First-principles data

Calculations on tetragonal Ti<sub>2</sub>GeO<sub>6</sub> (P4<sub>2</sub>/mnm) with r²SCAN + spin-orbit coupling yield an undoped electrical conductivity over relaxation time at 900 K of 0.00013 ×10¹⁸ per Ω m s.
With r²SCAN, we obtain for B20 FeSi a heat of formation of -0.28 eV per atom. As measured, it has a formation enthalpy of -19 kcal/mol (298 K).
Calculations on rhombohedral Hg<sub>3</sub>ZnSTe<sub>3</sub> (R3m) (biaxially strained by +2.4% in the (11-20) plane, cell otherwise fixed) with LDA yield a strain energy E<sub>s</sub> of 11.54 meV atom⁻¹ and a mean biaxial stress (tension positive) of 2.465 GPa.
With PBEsol+DMFT at 600 K, paramagnetic, we obtain for tetragonal CoGeS<sub>3</sub> (P4<sub>2</sub>/mnm) (double counting: following, bands: pbesol, kelvin: 600) a PM-phase electronic gap within DMFT of 1.9 eV, a largest persistent on-site moment along one axis in the paramagnetic DMFT solution of 2.74 μ_B and a largest equal-time local moment ⟨m_z²⟩^(1/2) from dynamical mean-field theory (DMFT) of 2.80 μ_B.
With PBEsol+DMFT, we obtain for hexagonal MoSe<sub>3</sub> (P6<sub>3</sub>22) (remark: doubtful: the cell's symmetry or starting geometry may have kept it from a lower structure) an effective mass enhancement of 1.075.
With GGA-PBEsol, we obtain for tetragonal AgBiOTe (P4/nmm) a min. optical phonon freq. at Γ (imag. as negative) of 41.39 cm⁻¹.
With r²SCAN, we obtain for monoclinic Bi<sub>7</sub>O<sub>5</sub>F<sub>11</sub> (C2) (remark: signs depend on the cell's orientation) a piezoelectric strain constant d34 of 9.6 pC/N and a piezoelectric strain constant d36 of 12.6 pC/N.
With vdW-DF-cx, we obtain for hexagonal ScIrSn(10-10) (P-62m) (slab thickness = 19.5 Å) (remark: doubtful: it includes the strain energy of another functional's geometry) an E<sub>surf</sub> of 1.81 J m-2.
With r²SCAN+U, we obtain for triclinic Rb<sub>4</sub>CuCo<sub>2</sub>O<sub>7</sub> (P-1) an average QTAIM atomic volume of Rb of 26.4 Å³, an average QTAIM atomic volume of Cu of 14.6 Å³, an average QTAIM atomic volume of Co of 9.2 Å³ and an average QTAIM atomic volume of O of 17.7 Å³.
With r²SCAN, we obtain for Nb3CTe3 (P21/m) a reflectance at 450 nm of 42 %, a reflectance at 550 nm of 46 %, a reflectance at 633 nm of 46 % and a reflectance at 650 nm of 46 %.
With r²SCAN, we obtain for orthorhombic Al<sub>7</sub>P<sub>3</sub>As<sub>3</sub>Sb (Imm2) a heat of formation of -0.60 eV per atom.
With r²SCAN, we obtain for Ba2InZrO6 (P4/mmm) a real part ε<sub>1</sub> of the complex permittivity for 633 nm light of 1.7 and a dielectric loss factor ε″ at 633 nm wavelength of 0.16.
Calculations on orthorhombic ZnAlMoO<sub>4</sub> (Cmcm) with r²SCAN+U yield a single-crystal elastic constant C11 of 293 GPa, a single-crystal elastic constant C12 of 89.0 GPa, a single-crystal elastic constant C13 of 103 GPa, a single-crystal elastic constant C22 of 371 GPa, a single-crystal elastic constant C23 of 180 GPa and a single-crystal elastic constant C33 of 309 GPa.
With r²SCAN, we obtain for monoclinic Ba<sub>2</sub>PtIn<sub>3</sub> (Cm) a net magnetic moment μ of 0.00 μB per atom.
With r²SCAN, we obtain for cubic Zn<sub>3</sub>NF<sub>3</sub> (Pm-3m) a V/N of 10.9 Å³/atom.
With r²SCAN, we obtain for tetragonal NaBa<sub>2</sub>Ag<sub>2</sub> (P4/mbm) a Ba 5d PDOS at E<sub>F</sub> (states/eV/Ba atom) of 0.91 and an Ag 4d PDOS at E<sub>F</sub> (states/eV/Ag atom) of 0.021.
With r²SCAN, we obtain for LaMn2P2 (I4/mmm) a color coordinate L* of 71, a color coordinate a* of -1, a yellowness (b*) of 1 and a C* value in CIELAB color space of 1.
Calculations on tetragonal Ta<sub>2</sub>VW<sub>5</sub> (I4/mmm) with r²SCAN yield an unscreened free-carrier plasma energy ħω_p of 7.16 eV, a quasi-static Q<sub>LSPR</sub> (−ε<sub>1</sub>/ε<sub>2</sub>) at 633 nm of 0.08, an opaque-surface solar absorptance α<sub>sol</sub> of 36 %, a visible light transmittance of a 10 nm film of 20 %, a hyperbolic spectral bandwidth Δ(ħω) of 0.00 eV and an average interband contribution to Im(ε) in the 800–2500 nm range of 30.
With r²SCAN with HSE06 band edges, we obtain for O vacancy in Pb2SmAl3O8 (Pn-3m) (site 8e at 0.14 0.14 0.14, in the growth that favours it most) (remark: The perfect crystal gains by a distortion that a defect or a carrier set off in another calculation, so it is probably unstable at 0 K, and these numbers are for the undistorted form) a defect formation energy of the +2 charge state for E<sub>F</sub> at the valence band edge of -2.60 eV, a defect formation energy of the +1 charge state for E<sub>F</sub> at the valence band edge of -0.67 eV, a defect formation energy of the 0 charge state for E<sub>F</sub> at the valence band edge of 1.67 eV, a defect formation energy of the -1 charge state for E<sub>F</sub> at the valence band edge of 5.48 eV and a defect formation energy of the -2 charge state for E<sub>F</sub> at the valence band edge of 9.60 eV.
Calculations on C11H11BrN2O2 (P21) with r²SCAN+rVV10 yield an average partial charge on carbon by Bader partitioning of 0.33 e, an average partial charge on hydrogen by Bader partitioning of 0.15 e, an average partial charge on oxygen by Bader partitioning of -1.27 e, an average partial charge on nitrogen by Bader partitioning of -1.30 e and an average partial charge on bromine by Bader partitioning of -0.10 e.
Calculations on triclinic K<sub>2</sub>U<sub>3</sub>Te<sub>4</sub>O<sub>18</sub> (P-1) with r²SCAN yield a density-of-states mass of conduction electrons of 19 m_0, an effective DOS N<sub>c</sub> (T = 300 K) of 2.1e+21 per cm³, a splitting between the lowest and second-lowest conduction bands of 0.02 eV, a hole effective mass m<sub>p</sub>* of 4.5 m_0, a DOS effective mass m*<sub>DOS</sub> (holes) of 4.5 m_0 and a valence band effective density of states N<sub>v</sub> at 300 K of 2.4e+20 per cm³.
With r²SCAN+U, we obtain for orthorhombic Na<sub>2</sub>FeTcF<sub>8</sub> (Cmmm) a principal EFG component V<sub>zz</sub> at the Na site of 0.65 ×10²¹ V/m², a Na quadrupolar asymmetry parameter η<sub>Q</sub> of 0.21, a Na quadrupolar coupling constant C<sub>Q</sub> (absolute value) of 1.62 MHz, a highest nuclear quadrupole resonance frequency of sodium of 0.817 MHz, a principal EFG component V<sub>zz</sub> at the Fe site of 6.15 ×10²¹ V/m² and a Fe quadrupolar asymmetry parameter η<sub>Q</sub> of 0.84.
Calculations on rhombohedral YPd<sub>4</sub>In<sub>2</sub>Ga (R-3m) with r²SCAN yield an imaginary part of the dielectric constant due to interband transitions at 0.5 eV of 79, an imaginary part of the dielectric constant due to interband transitions at 0.75 eV of 45, an imaginary part of the dielectric constant due to interband transitions at 1 eV of 31, an imaginary part of the dielectric constant due to interband transitions at 1.25 eV of 21, an imaginary part of the dielectric constant due to interband transitions at 1.5 eV of 13 and an imaginary part of the dielectric constant due to interband transitions at 2 eV of 8.5.
Calculations on trigonal NiCuBi<sub>2</sub> (P-3m1) with PET-OMat-S (machine-learned potential) yield a heat of formation of 0.04 eV per atom.